Calculated properties

formula & symmetry & method & remark & result \\
\hline
Co$_2$Fe$_2$Mn & #44 & PBEsol & doubtful & unit cell volume (10 atoms) 102.8 Å³ \\
ScTe & P63/mmc & LAK & - & unit cell volume 211.5 Å³; number of formula units Z 4 \\
Mg$_4$Te$_3$I$_2$ & #119 & r2SCAN+rVV10 & - & unit cell volume 645.1 Å³; number of formula units Z 2 \\
Ag$_4$NbTaSc$_2$ & #25 & LDA & - & unit-cell volume (8 atoms) 136.2 Å³ \\